compound; space group; system; functional; result
PtGe2 (platinum germanide); Pnnm; -2% equibiaxial strain in (001); PET-OMAD-S (machine-learned potential); lowest optical phonon at the zone centre (negative if imaginary) 64.37 cm⁻¹
Gd3Lu5O12 (gadolinium lutetium oxide); P1; -; r2SCAN; "elastic constant (C11) 250 GPa; elastic constant (C12) 105 GPa; elastic constant (C13) 105 GPa; elastic constant (C22) 246 GPa; elastic constant (C23) 109 GPa; elastic constant (C33) 249 GPa"